r2SCAN+rVV10 with HSE06 band edges run on AgZnInTe₃ (Cm), point defect V_{Ag} finished: transition level above valence band (0/-1) = 0.03 eV, transition level below conduction band (0/-1) = 0.99 eV
r2SCAN with HSE06 band edges run on BiMgVO₅ (P2₁/c), point defect v_{Mg} (remark: further charges may be stable) finished: transition level above valence band (+3/+2) = 0.59 eV, transition level below conduction band (+3/+2) = 3.81 eV, transition level above valence band (-1/-2) = 1.42 eV, transition level below conduction band (-1/-2) = 2.98 eV
DD-RSH-CAM run on bixbyite dysprosium oxide, point defect Znᵢ (remark: 4f levels left out) finished: transition level above valence band (+2/0) = 5.53 eV, transition level below conduction band (+2/0) = 1.38 eV, transition level above valence band (0/-1) = 5.85 eV, transition level below conduction band (0/-1) = 1.06 eV, transition level above valence band (-1/-2) = 6.22 eV, transition level below conduction band (-1/-2) = 0.69 eV
r2SCAN with HSE06 band edges run on Y3O4Br (Cmcm), interstitial H (remark: further charges may be stable) finished: transition level above valence band (+1/-1) = 3.96 eV, transition level below conduction band (+1/-1) = 1.81 eV
hybrid DFT (HSE06) run on bixbyite In2O3 (Ia-3), Ge on In's site, site 8a at 0 0 0 (remark: further charges may be stable) finished: transition level above valence band (+1/0) = 2.57 eV, transition level below conduction band (+1/0) = 0.03 eV
hybrid DFT (HSE06) run on 2H-tungsten disulfide, V_{W}–Ta_{W} complex (remark: Ta_W–v_W(-3) may not be converged) finished: transition level above valence band (-2/-3) = 1.29 eV, transition level below conduction band (-2/-3) = 0.22 eV
r2SCAN with HSE06 band edges run on RhPSe (P2₁3), point defect Sb_{Se} finished: transition level above valence band (0/-1) = 0.01 eV, transition level below conduction band (0/-1) = 1.84 eV
DD-RSH-CAM run on Ge(TeO₃)₂ (P2₁/c), point defect Ge_{Te} (remark: further charges may be stable) finished: transition level above valence band (0/-1) = 4.28 eV, transition level below conduction band (0/-1) = 2.54 eV, transition level above valence band (-1/-2) = 5.37 eV, transition level below conduction band (-1/-2) = 1.45 eV
DD-RSH-CAM run on RbMgAsI₆ (P312), point defect Iᵢ (remark: further charges may be stable) finished: transition level above valence band (+1/-1) = 2.11 eV, transition level below conduction band (+1/-1) = 1.91 eV
hybrid DFT (HSE06) run on monoclinic calcium gallate, point defect Li_{Ca}, site 4e at 0.46 0.24 0.15 finished: transition level above valence band (+3/+2) = 0.35 eV, transition level below conduction band (+3/+2) = 4.53 eV, transition level above valence band (0/-1) = 1.19 eV, transition level below conduction band (0/-1) = 3.69 eV
hybrid DFT (HSE06) run on monoclinic lanthanum tantalate (P2₁/c), point defect La_{Ta} (remark: further charges may be stable) finished: transition level above valence band (0/-2) = 1.46 eV, transition level below conduction band (0/-2) = 3.57 eV
hybrid DFT (HSE06) run on orthorhombic magnesium metasilicate perovskite, point defect Si_{Mg} (remark: further charges may be stable) finished: transition level above valence band (+2/+1) = 4.83 eV, transition level below conduction band (+2/+1) = 3.10 eV, transition level above valence band (+1/0) = 5.21 eV, transition level below conduction band (+1/0) = 2.72 eV, transition level above valence band (0/-2) = 7.01 eV, transition level below conduction band (0/-2) = 0.93 eV
r2SCAN with HSE06 band edges run on CuAu-ordered GaAlAs2 (P-4m2), Mg on Ga's site finished: transition level above valence band (0/-1) = 0.04 eV, transition level below conduction band (0/-1) = 1.80 eV
hybrid DFT (HSE06) run on 27R-silicon carbide (R3m), point defect B_{Si}, site 3a at 0 0 0.44 (remark: further charges may be stable) finished: transition level above valence band (0/-1) = 0.40 eV, transition level below conduction band (0/-1) = 2.52 eV [measured: SiC (4H, P63mc): defect level above the valence band = 647 meV (for B, acceptor, photoluminescence); SiC (6H, P63mc): defect level above the valence band = 390 meV (for B, 300 K, acceptor)]
r2SCAN with HSE06 band edges run on Sr₃Sc₂O₆ (I4/mmm), point defect V_{O}, site 8g at 0 0.5 0.08 (remark: further charges may be stable) finished: transition level above valence band (+2/+1) = 2.88 eV, transition level below conduction band (+2/+1) = 1.17 eV, transition level above valence band (+1/0) = 3.65 eV, transition level below conduction band (+1/0) = 0.39 eV
r2SCAN with HSE06 band edges run on Cu₆Zn₃Sn₃Se₄S₈ (Cm), point defect Al_{Zn}, site 2a at 0.18 0 0.84 finished: transition level above valence band (+1/0) = 0.92 eV, transition level below conduction band (+1/0) = 0.01 eV
r2SCAN+rVV10 with HSE06 band edges run on rock-salt calcium selenide (Fm3̄m), point defect N_{Se} finished: transition level above valence band (0/-1) = 0.85 eV, transition level below conduction band (0/-1) = 2.12 eV
hybrid DFT (HSE06) run on yavapaiite-type BaGe(PO₄)₂, point defect Al_{Ge} (remark: further charges may be stable) finished: transition level above valence band (0/-1) = 0.63 eV, transition level below conduction band (0/-1) = 5.90 eV
hybrid DFT (HSE06) run on tin(II) oxide carbodiimide (Pccn), point defect V_{O} (remark: further charges may be stable) finished: transition level above valence band (+2/+1) = 0.48 eV, transition level below conduction band (+2/+1) = 1.51 eV, transition level above valence band (+1/0) = 0.61 eV, transition level below conduction band (+1/0) = 1.39 eV
PBE0 run on α-quartz SiO2 (P3221), vacancy of O next to a vacancy of O (remark: at or just beyond a band edge in HSE06) finished: transition level above valence band (-1/-2) = 8.31 eV, transition level below conduction band (-1/-2) = 0.23 eV
r2SCAN with HSE06 band edges run on YPS4 (I41/acd), Mg on Y's site, site 8a at 0 0.25 0.38 finished: transition level above valence band (0/-1) = 0.78 eV, transition level below conduction band (0/-1) = 2.43 eV
hybrid DFT (HSE06) run on amorphous Hf₁₆.₆₇O₆₆.₆₇Si₁₆.₆₇, point defect Ce_{Hf}, mean over sites (remark: this method failed its lab check; a learned potential made the glass) finished: transition level above valence band (+1/0) = 0.69 eV, transition level below conduction band (+1/0) = 5.25 eV, transition level above valence band (0/-1) = 3.05 eV, transition level below conduction band (0/-1) = 2.89 eV
r2SCAN with HSE06 band edges run on Zn₃BeS₄ (I4̄2m), point defect Li_{Zn}, site 2a at 0 0 0 (remark: further charges may be stable) finished: transition level above valence band (0/-1) = 0.33 eV, transition level below conduction band (0/-1) = 3.67 eV
hybrid DFT (HSE06) run on GeAsSe (Pnna), Ge vacancy, site 4c at 0.25 0 0.23 (remark: further charges may be stable) finished: transition level above valence band (+1/0) = 0.73 eV, transition level below conduction band (+1/0) = 1.57 eV, transition level above valence band (0/-1) = 1.00 eV, transition level below conduction band (0/-1) = 1.30 eV, transition level above valence band (-1/-2) = 1.81 eV, transition level below conduction band (-1/-2) = 0.50 eV